DFT results

1. triclinic In4Bi3SbS4 [P1, No. 1]: r2SCAN+D3(BJ) mean interatomic distance between bismuth and its 3 nearest neighbouring atoms 2.949 Å